First-principles data

MnS2Se2W (space group P-3m1) | rev-vdW-DF2 (remark: another spin order may be lower) | magnetic moment per formula unit 2.83 μB
CoGe8Sn3Te12 (space group P1) | r2SCAN+rVV10 | magnetic moment per formula unit 0.00 μB
Bi4Cu3La3 (space group I-43d) | r2SCAN+rVV10 | magnetic moment per formula unit 0.00 μB
Ca2La3Ge3 (space group P63/mcm) | GGA-PBE | magnetic moment per formula unit 0.8 μB
CoMgO4Si olivine | r2SCAN+U | magnetic moment per formula unit 0.00 μB
F3MnNa (space group R3c) | r2SCAN+U | magnetic moment per formula unit 0.00 μB
BiZr3F15 (space group R3m) | r²SCAN | magnetic moment per formula unit 0.00 μB
SrPb4Te5 (space group I4/mmm) | r2SCAN+rVV10 | magnetic moment per formula unit 0.00 μB
InTe (space group R-3m) | r²SCAN | magnetic moment per formula unit 0.00 μB
MnNZn3 (space group P4/mmm) | PBEsol+SOC (remark: another spin order may be lower) | magnetic moment per formula unit 2.84 μB
MnP2SZr (space group P2_1/m) | r2SCAN+rVV10 | magnetic moment per formula unit 0.00 μB
Fe3Ni (space group Immm) | r²SCAN | magnetic moment per formula unit 9.02 μB
SbZr2 (space group I4/mmm) | r²SCAN | magnetic moment per formula unit 0.00 μB
Al2O3 (space group Cc) | r²SCAN | magnetic moment per formula unit 0.00 μB
baddeleyite-type NbON (space group P21/c) | r²SCAN | magnetic moment per formula unit 0.00 μB
HfTiV2O8 (space group Pm) | GGA-PBE (remark: another spin order may be lower) | magnetic moment per formula unit 2.00 μB
BGa3N4 (space group Cm) | r²SCAN | magnetic moment per formula unit 0.00 μB
B4NScTi2 (space group R3m) | r²SCAN | magnetic moment per formula unit 0.00 μB
Te3V2 (space group C2/m) | r2SCAN+rVV10 | magnetic moment per formula unit 0.00 μB
S3Ti2 (space group Cmc2_1) | r²SCAN (remark: the magnetic order is undecided) | magnetic moment per formula unit 0.00 μB
Ba6In2O (space group P2_1/c) | r²SCAN | magnetic moment per formula unit 0.91 μB
Cs2Mg3Sb4Sn (space group P4_2/mcm) | GGA-PBE | magnetic moment per formula unit 0.00 μB
Ru3GaGe2 (space group P4/mmm) | r²SCAN | magnetic moment per formula unit 0.00 μB
AgAlCuMn (space group F-43m) | r²SCAN (remark: another spin order may be lower) | magnetic moment per formula unit 3.73 μB